Computed values

Compound  Symmetry  Case  Functional  Remark  Result
orthorhombic Mg$_{6}$ZnSn  No. 38  -  DFT-r2SCAN  -  volume 21.4 Å³/atom
cubic Cu$_{7}$Ge  No. 225  interstitial carbon  DFT-r2SCAN  sensitive to the k-mesh  binding energy of one added C atom -3.04 eV
Li5SbO5  C2/m  -  DFT-HSE06  -  calculated least direct gap 5.09 eV; calculated band gap with spin-orbit coupling 4.73 eV
trigonal IrSn$_{4}$  No. 152  -  DFT-r2SCAN  -  rms displacement along one axis at 298 K (Ir) 0.069 Å; rms displacement along one axis at 298 K (Sn) 0.087 Å
tetragonal CaSc$_{2}$GaO  No. 123  -  DFT-r2SCAN  -  field gradient Vzz (O) -1.70 ×10²¹ V/m²; field gradient's asymmetry (O) 0.00; quadrupole coupling size (O) 1.05 MHz; highest NQR line (O) 0.315 MHz
C7H12Ag3N3O6S  P-1  -  r²SCAN+rVV10 shifted to the HSE06 gap  -  onset of direct absorption at 1 per μm 4.00 eV; calculated onset above band gap 0.17 eV; onset of direct absorption at 10 per μm 4.31 eV; direct absorption at 589 nm 0.00 per μm; efficiency of an ideal solar cell 0.5 μm thick by direct absorption 0.0 %
monoclinic Cs$_{3}$Mn$_{4}$P$_{12}$O$_{36}$  No. 8  -  r²SCAN+U  -  nearest neighbours (P–O) 1.48 Å; nearest neighbours (Mn–O) 1.91 Å; nearest neighbours (Cs–O) 3.07 Å
tetragonal Ca$_{2}$PtZn$_{4}$Ga$_{3}$  No. 115  -  DFT-r2SCAN  -  unscreened plasma energy of free electrons 5.29 eV; least unscreened plasma energy over polarisations 3.88 eV; lowest plasmon 12.96 eV; plasmonic quality −ε1/ε2 at 633 nm 0.42; sunlight absorbed by an opaque piece 32 %; daylight through a 10 nm film 26 %
orthorhombic TlBeB$_{3}$O$_{6}$  No. 33  -  DFT-r2SCAN  -  formation energy -2.46 eV/atom
P42/mnm IrO2(100) on F-43m SiC(110)  -  -  r²SCAN+rVV10  -  shortest distance across 1.67 Å; interface dipole 0.291 eV
orthorhombic Mg$_{2}$OS  No. 59  neutral interstitial hydrogen, 32-atom supercell  DFT-r2SCAN  -  calculated widest gap near the Fermi level 3.775 eV; calculated gap between filled and empty levels 0.000 eV
hexagonal Rh$_{2}$Zn$_{3}$Sn$_{2}$  No. 194  -  DFT-r2SCAN  -  mean Bader charge (Rh) -0.95 e; mean Bader charge (Zn) 0.30 e; mean Bader charge (Sn) 0.49 e